First-principles data

| Crystal | Space group | System | Method | Result |
|---|---|---|---|---|
| B0.967Cr0.033As | F-43m | random alloy | r²SCAN | mixing energy 42.5 meV atom⁻¹; interaction parameter Ω 2.640 eV per shared site; total spin moment per atom 0.05 μB/atom; crystallographic density Dx 5.18 g/cm3; excess volume over the linear Vegard interpolation between end members 0.1 % |
| Zr0.75Ti0.25 | P63/mmc, no. 194 | random-alloy phase | r²SCAN | mixing energy 40.0 meV atom⁻¹; interaction parameter Ω 0.213 eV per shared site; crystallographic density Dx 6.08 g/cm3; excess volume over the linear Vegard interpolation between end members 0.5 % |
| CdSe0.375Te0.625 | P63mc | random alloy | r²SCAN+rVV10 | mixing energy 10.1 meV atom⁻¹; interaction parameter Ω 0.086 eV per shared site; crystallographic density Dx 5.73 g/cm3; excess volume over the linear Vegard interpolation between end members -0.2 % |
| Bi1.25Sb0.75Se3 | Pnma, no. 62 | random-alloy phase | r²SCAN+rVV10 | mixing energy 0.2 meV atom⁻¹; interaction parameter Ω 0.002 eV per shared site; crystallographic density Dx 6.93 g/cm3; excess volume over the linear Vegard interpolation between end members 0.2 % |